According to vdW-DF-cx, TaS2 (tantalum sulfide) (R-3m) has a unit cell volume (hexagonal axes, 9 atoms) of 171.2 Å³.
According to rev-vdW-DF2, LiPaN2 (lithium protactinium nitride) (R-3m) has a unit cell volume (hexagonal axes, Z = 9) of 436.3 Å³.
According to vdW-DF-cx, spinel CdIn2O4 (Fd-3m) has a unit cell volume (Z = 8) of 780.6 Å³ and a volume per atom of 13.94 Å³.
According to PET-OMat-S (machine-learned potential), Fe2Ga intermetallic (P21/m) has a cell volume of 74.76 Å³, a number of atoms in the cell of 6 and a volume per atom of 12.46 Å³.
At the PBEsol level, CrZrN2 (chromium zirconium nitride) (P4/mmm) shows a unit cell volume of 42.17 Å³ and a number of atoms in the cell of 4.
At the rev-vdW-DF2 level, WSnS4 (tungsten tin sulfide) (Pmmn) shows a volume of the unit cell (12 atoms) of 251.5 Å³.
According to Stillinger-Weber (force field), 4H-ZnS (P63mc) has a cell volume of 158.0 Å³ and a number of formula units Z of 4.
According to r2SCAN, Ge2W (I4/mmm) has a volume of the unit cell of 90.34 Å³ and a number of atoms in the cell of 6.
According to MACE-MPA-0 (machine-learned potential), In4Ga3Te6Se (P-1) has a volume of the unit cell of 395.0 Å³ and a number of atoms in the cell of 14.
At the r2SCAN level, Ag2HfS2Se (C2/m) shows a unit cell volume of 545.5 Å³, a number of formula units Z of 4 and a volume per atom of 22.73 Å³.
At the PBEsol level, LaAuGa6 intermetallic (P4/mmm) shows a cell volume (Z = 1) of 156.1 Å³.
According to CHGNet 0.3.0 (machine-learned potential), NbWO5 (niobium tungsten oxide) (I4mm) has a unit cell volume (14 atoms) of 265.0 Å³.